r²SCAN run on ScFeC in C2/m finished: volume of the conventional unit cell = 139.9 Å³, number of atoms in the cell = 12